Calculated properties

* beta-silicon nitride, pair made of aluminum incorporated on the silicon sublattice and germanium incorporated on the silicon sublattice: HSE (remark: Al_Si–Ge_Si(-3) has rearranged away from the named sites; some electrons of Al_Si–Ge_Si(-3) may be the host's own) metastable transition level above valence band (-2/-3) 4.02 eV, metastable transition level below conduction band (-2/-3) 1.75 eV